Calculated properties

## caesium tetrachloromercurate (space group Pnma, orthorhombic)
r2SCAN+rVV10 results
unit-cell volume: 963.5 Å³
number of formula units Z: 4

## hafnium titanate (space group Cm, monoclinic)
SevenNet-0+D3(BJ) (machine-learned potential) results
unit cell volume (24 atoms): 320.4 Å³

## BiClHgS₂ (space group C2/m, monoclinic)
vdW-DF3-opt2 results
volume of the unit cell (20 atoms): 534.6 Å³
volume per atom: 26.73 Å³

## L11 CuNi (space group R3̄m, rhombohedral)
r2SCAN meta-GGA results
unit cell volume (hexagonal axes): 65.05 Å³
number of formula units Z: 3
volume per atom: 10.84 Å³

## AgPd₂Sn intermetallic (space group F4̄3m, cubic)
DFT (PBE) results
cell volume (Z = 4): 276.2 Å³
volume per atom: 17.26 Å³

## CuSnSb (space group F-43m)
r2SCAN+SOC results
cell volume V (12 atoms): 276.1 Å³
volume per atom: 23.00 Å³

## YZrPt₂ intermetallic (space group Amm2, orthorhombic)
DFT (PBEsol) results
volume of the conventional unit cell: 159.0 Å³
number of atoms in the cell: 8
volume per atom: 19.88 Å³

## strontium palladium arsenide (SrPd₄As₃) (space group P4/mmm, tetragonal)
r2SCAN meta-GGA results
unit cell volume: 149.7 Å³
number of atoms in the cell: 8

## copper gold fluoride (CuAuF₄) (space group C2/m, monoclinic)
HSE06+D3(BJ) results
unit cell volume (Z = 2): 164.9 Å³
volume per atom: 13.74 Å³

## Li₂SbSe₃TeY (space group Pm, monoclinic)
r2SCAN meta-GGA results
cell volume: 199.0 Å³
number of atoms in the cell: 8

## RhSn2 (space group Fm-3m)
r2SCAN+rVV10 results
cell volume: 253.8 Å³
number of formula units Z: 4

## potassium sodium molybdenum fluoride (K₂NaMoF₆) (space group Fm3̄m, cubic)
DFT (PBE) results
volume of the conventional unit cell: 647.2 Å³
number of atoms in the cell: 40

## potassium bismuth oxide (K₄Bi₂O₅) (space group Amm2, orthorhombic)
optB88-vdW results
unit cell volume: 486.4 Å³
number of formula units Z: 2

## Fe₃PtNi₂ intermetallic (space group P3m1, trigonal)
DFT (PBEsol) results
cell volume V (6 atoms): 71.65 Å³

## rock-salt YBi (space group Fm-3m)
PW91 results
cell volume: 253.4 Å³
number of atoms in the cell: 8

## AcF₂LiTe (space group P3̄m1, trigonal)
HSE06 hybrid DFT results
conventional cell volume: 205.3 Å³
number of formula units Z: 2

## rutile ruthenia
r2SCAN meta-GGA results
cell volume V: 62.88 Å³
number of atoms in the cell: 6

## CaMoB4 (space group P6/mmm)
optB88-vdW results
volume of the conventional unit cell: 60.74 Å³
number of atoms in the cell: 6

## RbZnP (space group P63/mmc)
PET-OMat-S (machine-learned potential) results
unit cell volume: 162.0 Å³
number of atoms in the cell: 6

## BrClCsKO₈ (space group R3m, rhombohedral)
HSE06 hybrid DFT results
volume of the unit cell (hexagonal axes, 36 atoms): 674.7 Å³
volume per atom: 18.74 Å³

## calcium cadmium tin chloride (Ca₂CdSnCl₈) (space group P2/m, monoclinic)
r2SCAN+rVV10 results
cell volume (Z = 1): 327.0 Å³
volume per atom: 27.25 Å³

## W4N3 (space group I4/mmm)
PET-OMat-S (machine-learned potential) results
unit cell volume: 156.7 Å³
number of formula units Z: 2

## Mg2GeSnO6 (space group Cc)
r2SCAN meta-GGA results
cell volume V (40 atoms): 507.8 Å³

## TiIrAl₄ intermetallic (space group Cmmm, orthorhombic)
DFT (PBEsol) results
volume of the unit cell (12 atoms): 217.9 Å³